{"compound": "orthorhombic Zn8Pt2Ni", "space_group": "Immm, orthorhombic", "method": "DFT (r2SCAN)", "imaginary part of the interband dielectric function at 3 eV": 12, "imaginary part of the interband dielectric function at 5 eV": 7.3}
{"compound": "tetragonal Ru5NbSc2B2", "space_group": "P4/mbm, tetragonal", "method": "DFT (r2SCAN)", "imaginary part of the interband dielectric function at 0.5 eV": 61, "imaginary part of the interband dielectric function at 0.75 eV": 49, "imaginary part of the interband dielectric function at 1 eV": 29, "imaginary part of the interband dielectric function at 1.25 eV": 19, "imaginary part of the interband dielectric function at 1.5 eV": 15, "imaginary part of the interband dielectric function at 2 eV": 20}
{"compound": "tetragonal CuZrSc", "space_group": "I4mm, tetragonal", "method": "DFT (r2SCAN)", "imaginary part of the interband dielectric function at 3 eV": 8.9, "imaginary part of the interband dielectric function at 5 eV": 7.7}
{"compound": "tetragonal Sc4GeSe3", "space_group": "I4/mmm, tetragonal", "method": "DFT (r2SCAN)", "imaginary part of the interband dielectric function at 0.5 eV": 20, "imaginary part of the interband dielectric function at 0.75 eV": 6.4, "imaginary part of the interband dielectric function at 1 eV": 3.9, "imaginary part of the interband dielectric function at 1.25 eV": 4.9, "imaginary part of the interband dielectric function at 1.5 eV": 6.2, "imaginary part of the interband dielectric function at 2 eV": 8.3}